First-principles data

1. orthorhombic TlNbTeO₆ (Ima2, #46): r2SCAN shifted to the HSE06 gap optical absorption edge at 1 μm⁻¹ (direct transitions only) 4.52 eV, computed absorption edge offset above E_g 0.38 eV, optical absorption edge at 10 μm⁻¹ (direct transitions only) 4.99 eV, optical absorption coefficient for vertical transitions at a wavelength of 589 nm 0.00 per μm, ideal solar conversion efficiency of a 0.5 micron thick PV cell without phonon-assisted absorption 0.0 %
2. trigonal LiPbGaF₆ (P312, #149): r2SCAN shifted to the HSE06 gap+SOC optical absorption edge at 1 μm⁻¹ (direct transitions only) 5.83 eV, computed absorption edge offset above E_g 0.03 eV, optical absorption edge at 10 μm⁻¹ (direct transitions only) 6.16 eV, optical absorption coefficient for vertical transitions at a wavelength of 589 nm 0.00 per μm, ideal solar conversion efficiency of a 0.5 micron thick PV cell without phonon-assisted absorption 0.0 %
3. monoclinic Tl₂CaTa₂O₇ (C2/m, #12): r2SCAN+rVV10 shifted to the HSE06 gap optical absorption edge at 1 μm⁻¹ (direct transitions only) 3.95 eV, computed absorption edge offset above E_g 1.12 eV, optical absorption edge at 10 μm⁻¹ (direct transitions only) 4.02 eV, optical absorption coefficient for vertical transitions at a wavelength of 589 nm 0.00 per μm, ideal solar conversion efficiency of a 0.5 micron thick PV cell without phonon-assisted absorption 0.0 %
4. La2HfO5 (Cmcm): r2SCAN shifted to the HSE06 gap optical absorption edge at 1 μm⁻¹ (direct transitions only) 5.48 eV, computed absorption edge offset above E_g 0.44 eV, optical absorption edge at 10 μm⁻¹ (direct transitions only) 6.22 eV, optical absorption coefficient for vertical transitions at a wavelength of 589 nm 0.00 per μm, ideal solar conversion efficiency of a 0.5 micron thick PV cell without phonon-assisted absorption 0.0 %